Simulation summary

| crystal | space group | system | method | remark | result | measured |
|---|---|---|---|---|---|---|
| L12 FePt$_{3}$ | - | Y as a dilute alloying solute | r²SCAN | it replaces Fe | solution energy referenced to the solute chemical potential at saturation 0.69 eV; relaxation volume ΔV$_{rel}$ 10.6 Å³ per solute atom | - |
| NaCl-type TbBi | - | - | r2SCAN+rVV10 | - | density of states at the Fermi energy including spin-orbit interaction 0.14 per eV per atom | - |
| CrNi$_{14}$Ga | P4/mmm | - | r²SCAN | - | free-carrier plasma frequency 3.98 eV; rms band velocity at the Fermi level 2.73 ×10⁵ m/s; bulk resistivity × electron mean free path 10.8 ×10⁻¹⁶ Ω m²; minimum plasma energy ħω_p 3.35 eV; largest principal value of ω$_{p}$ 4.26 eV; best-axis ρλ 9.77 ×10⁻¹⁶ Ω m² | - |
| Li$_{2}$Te(111) on a Mg$_{2}$Ge(111) substrate | - | - | r2SCAN+rVV10 | - | interface separation energy 0.961 J m-2; smallest cross-interface atomic separation 2.66 Å; interface dipole -0.728 eV | - |
| Fe$_{2}$As(131) surface | Amm2 | - | r²SCAN | - | specific surface energy 0.75 J m-2 | - |
| BaCa2Zn | P4mm | - | r²SCAN | - | σ$_{abs}$/V for a small spherical nanoparticle in water at λ = 400–700 nm 47 μm²/μm³; σ$_{abs}$/V for a small spherical nanoparticle in water at λ = 700–1350 nm 5.9 μm²/μm³ | - |
| Ba4PI4Br | C2/m | - | LDA | doubtful: it includes the strain energy of another functional's geometry | E$_{form}$ -2.04 eV per atom | - |
| Zr3AlC2 MAX phase | P63/mmc | - | r²SCAN | - | calculated density 5.61 g/cm³; energy relative to competing phases 18 meV per atom; cohesive energy 6.84 eV per atom; DOS(E$_{F}$) 0.26 per eV per atom | density 5.77 g/cm³ (theoretical density from lattice parameters) |
| Ba$_{3}$SrTi$_{4}$O$_{12}$ | I4mm | - | r²SCAN | has imaginary modes | clamped-ion dielectric permittivity ε(∞) 5.47; optical refractive index 2.34; birefringence 0.131; sub-bandgap reflectance 0.161; α$_{e}$ 36.3 Å³ per formula unit; highest longitudinal-optic (LO) polar mode frequency 768 1/cm | - |
| Ho$_{3}$Co$_{11}$B$_{4}$ | P6/mmm | - | r²SCAN | - | total magnetic moment μ$_{tot}$ excluding 4f electrons 10.40 μB per formula unit; magnetic polarization J with 4f moments omitted 0.58 T | - |
| Zr3Ti2Sn3 | P63/mcm | 119Sn Mössbauer spectrum | r²SCAN | - | isomeric shift of Sn referred to CaSnO$_{3}$ or SnO$_{2}$ 1.66 mm/s; quadrupole splitting (QS) at the Sn site -0.97 mm/s; electric field gradient (EFG) V$_{zz}$ at tin nuclei 11.6 ×10²¹ V/m²; EFG asymmetry parameter η at the Sn site 0.25 | - |
| CaIrSn$_{2}$ | Cmcm | - | r²SCAN | - | ⟨ε$_{2}$^inter⟩ (800–2500 nm) 22 | - |
| Ni$_{2}$NbIn | Fm-3m | - | r²SCAN | - | shear modulus G 58 GPa; E 157 GPa | - |
| CsCrP$_{2}$O$_{7}$(001) surface | P2$_{1}$/c | top layer O, then O and Cs | r2SCAN+U | - | Cr magnetic moment (topmost sites, within atomic spheres) 2.33 Bohr magnetons | - |
| ordered AgGaSe$_{0.5}$S$_{1.5}$ | C2 | N atom occupying a Se lattice site (NSe) | r2SCAN with HSE06 band edges | - | unpaired electron count at charge 0 1; unpaired electron count at charge -1 0.00 | - |
| Li$_{14}$MgSi$_{4}$ | I-42d | - | r²SCAN | - | conduction-band effective mass parallel to the ab plane 0.34 m_e; c-axis electron effective mass 0.56 m_e | - |
| Cs2MgSnCl6 | Fm-3m | temperature: 600, bands: hse06, carriers: holes, doping: 19 | AMSET without the carriers' screening of phonons (r2SCAN's bands fitted to HSE06's, with spin-orbit coupling) | - | p-type Seebeck coefficient S (10¹⁹ cm⁻³, 600 K, AMSET) 538 μV/K; AMSET-calculated p-type power factor maximized over carrier concentration at 600 K 2.1 μW/(cm K²); doping-optimised p-type AMSET power factor along the most favourable axis at 600 K 2.1 μW/(cm K²); AMSET p-type PF_best/PF_worst at 600 K and the optimal doping for the best axis 1.0; peak p-type ZT at 600 K with an assumed lattice thermal conductivity 0.12 | - |
| ordered Mg$_{0.2}$Hg$_{0.4}$Cd$_{0.4}$Te | R3m | gap: HSE06, wavelength: 589, thickness: 30 | r2SCAN+rVV10 with independent particles and HSE06's gap, at long wavelengths | - | n(0) (IPA) 2.94; zero-frequency birefringence at the independent-particle level 0.128 | - |
| Ta$_{2}$S$_{3}$ | P2$_{1}$/m | - | r²SCAN | - | ε″ (interband, 3 eV) 10; ε″ (interband, 5 eV) 8.1 | - |
| MgRhF$_{6}$ | R-3 | - | r²SCAN | - | elastic tensor component C$_{11}$ 64.6 GPa; elastic tensor component C$_{12}$ -4.2 GPa; elastic tensor component C$_{13}$ 31.0 GPa; elastic tensor component C$_{33}$ 95.7 GPa; elastic tensor component C$_{44}$ 50.4 GPa; elastic tensor component C$_{14}$ -22.6 GPa | - |
| Cs$_{2}$NaAlAs$_{2}$ | Ibam | - | r2SCAN+rVV10 | - | distance to the convex hull 0.0 meV per atom; cohesive energy 2.85 eV per atom; calculated density 4.23 g/cm³ | - |
| ScMn$_{4}$Si$_{2}$ | P4$_{2}$/mnm | - | r²SCAN | - | E$_{form}$ -0.42 eV per atom | - |
| Zn4SnGeO8 | I-4m2 | Sb substituting for Zn, 1 in 8 | PBEsol | doubtful | substitutional energy 2.07 eV | - |
| Mn$_{0.75}$Zn$_{0.25}$Se | F-43m | statistically disordered mixed crystal | r²SCAN | - | volume per atom 24.4 Å^3/atom | - |